With r²SCAN, we obtain for AgCuIn2S4 [I-42m, #121] a rms displacement along one axis at 298 K (Ag) of 0.169 Å, a rms displacement along one axis at 298 K (Cu) of 0.141 Å, a rms displacement along one axis at 298 K (In) of 0.110 Å and a rms displacement along one axis at 298 K (S) of 0.112 Å.

Calculations on HfFe4Al8 [I4/mmm, #139] with r²SCAN yield a rms displacement along one axis at 298 K (Hf) of 0.073 Å, a rms displacement along one axis at 298 K (Fe) of 0.061 Å and a rms displacement along one axis at 298 K (Al) of 0.073 Å.

With r²SCAN, we obtain for La6CrGe2S14 [P1, #1] a rms displacement along one axis at 298 K (La) of 0.090 Å, a rms displacement along one axis at 298 K (Cr) of 0.112 Å, a rms displacement along one axis at 298 K (Ge) of 0.087 Å and a rms displacement along one axis at 298 K (S) of 0.096 Å.

With r²SCAN, we obtain for Zn2InTaN4 [Pmn21] a rms displacement along one axis at 298 K (Zn) of 0.079 Å, a rms displacement along one axis at 298 K (In) of 0.073 Å, a rms displacement along one axis at 298 K (Ta) of 0.059 Å and a rms displacement along one axis at 298 K (N) of 0.075 Å.

With r2SCAN+rVV10, we obtain for Bi2Ge3Te6 [R3m] a rms displacement along one axis at 298 K (Bi) of 0.120 Å, a rms displacement along one axis at 298 K (Ge) of 0.131 Å and a rms displacement along one axis at 298 K (Te) of 0.117 Å.

With r2SCAN+U, we obtain for A-site-ordered perovskite DyCu3Fe4O12 a rms displacement along one axis at 298 K (Dy) of 0.089 Å, a rms displacement along one axis at 298 K (Cu) of 0.060 Å, a rms displacement along one axis at 298 K (Fe) of 0.062 Å and a rms displacement along one axis at 298 K (O) of 0.074 Å.

Calculations on Rb3Sc3ThTe8 [R-3m, #166] with r2SCAN+rVV10 yield a rms displacement along one axis at 298 K (Rb) of 0.150 Å, a rms displacement along one axis at 298 K (Sc) of 0.111 Å, a rms displacement along one axis at 298 K (Th) of 0.110 Å and a rms displacement along one axis at 298 K (Te) of 0.110 Å.

Calculations on LiVCl4 [P-1, #2] with r2SCAN+U+rVV10 yield a rms displacement along one axis at 298 K (Li) of 0.169 Å, a rms displacement along one axis at 298 K (V) of 0.113 Å and a rms displacement along one axis at 298 K (Cl) of 0.126 Å.